r2SCAN run on YRh₄Sn₆ (space group I4̄2m) finished: real part of the dielectric function at 633 nm = 14, Im(ε) at 633 nm = 18
r2SCAN+rVV10 run on indium bismuthide (space group Fm3̄m) finished: real part of the dielectric function at 633 nm = -33, Im(ε) at 633 nm = 23
r2SCAN run on SrRh₃C (space group Pm3̄m) finished: real part of the dielectric function at 633 nm = 3.7, Im(ε) at 633 nm = 28
r2SCAN run on MgIn₃Ga₄ (space group C2/m) finished: real part of the dielectric function at 633 nm = -39, Im(ε) at 633 nm = 27
r2SCAN run on La3Cu4P4O2 (space group I4/mmm) finished: real part of the dielectric function at 633 nm = 13, Im(ε) at 633 nm = 3.9
r2SCAN run on TaMoNi6 (space group Pmm2) finished: real part of the dielectric function at 633 nm = 7.8, Im(ε) at 633 nm = 37
r2SCAN run on ZrNi₆Zn₆ (space group Immm) finished: real part of the dielectric function at 633 nm = -11, Im(ε) at 633 nm = 18
r2SCAN run on LaRhAl₃ (space group I4mm) finished: real part of the dielectric function at 633 nm = -5.8, Im(ε) at 633 nm = 15
r2SCAN run on Ag₆AuSb (space group P1̄) finished: real part of the dielectric function at 633 nm = -15, Im(ε) at 633 nm = 19
r2SCAN+U run on MnNpO4 (space group Cmmm) finished: real part of the dielectric function at 633 nm = 5.7, Im(ε) at 633 nm = 2.3
r2SCAN run on Cu₄In₃Sn (space group Pmm2) finished: real part of the dielectric function at 633 nm = -16, Im(ε) at 633 nm = 23
r2SCAN run on TiRh₅Zn₂ (space group I4/mmm) finished: real part of the dielectric function at 633 nm = -4.0, Im(ε) at 633 nm = 40